Computed values

Q: What does r2SCAN give for NaTl2Rh3O8 (R3m)?
A: The unit cell volume (hexagonal axes) is 554.8 Å³ and the number of atoms in the cell is 42.

Task: estimate the MACE-MPA-0 (machine-learned potential) result for Mn$_{2}$Ir$_{5}$Rh$_{5}$ (#47).
Answer: volume of the unit cell 169.1 Å³, number of formula units Z 1 and volume per atom 14.09 Å³

Q: What does HSE06 give for BaCa2Zn2CdIn (R3m)?
A: The conventional cell volume (hexagonal axes) is 647.6 Å³, the number of formula units Z is 3 and the volume per atom is 30.84 Å³.

Task: estimate the PET-OMAD-S (machine-learned potential) result for CsGaSe3 (Cc).
Answer: cell volume 647.1 Å³, number of formula units Z 4 and volume per atom 32.36 Å³

Q: What does PBE give for ordered RbBr$_{0.75}$Cl$_{0.25}$ (#221)?
A: The cell volume V (8 atoms) is 334.9 Å³.

Task: estimate the optB88-vdW result for TiAgGa2 (P3m1).
Answer: unit cell volume (Z = 1) 69.85 Å³

Task: estimate the r2SCAN result for B2 ErMg.
Answer: unit cell volume 53.14 Å³ and number of formula units Z 1

Q: What does PBEsol give for ScTiCo4Ga6 (Amm2)?
A: The volume of the conventional unit cell (Z = 2) is 334.7 Å³.

Q: What does HSE06 give for MgZnZr$_{2}$Rh$_{2}$ (#74)?
A: The unit cell volume is 409.3 Å³ and the number of formula units Z is 4.

Task: estimate the r2SCAN result for BaMg$_{2}$S$_{3}$ (#63).
Answer: unit-cell volume (24 atoms) 627.4 Å³

Task: estimate the SevenNet-l3i5+D3(BJ) (machine-learned potential) result for C$_{18}$H$_{15}$BrF$_{3}$NO (#1).
Answer: cell volume V 397.6 Å³ and number of formula units Z 1

Q: What does r2SCAN give for tantalum monosulfide (#194)?
A: The conventional cell volume is 61.33 Å³, the number of formula units Z is 2 and the volume per atom is 15.33 Å³.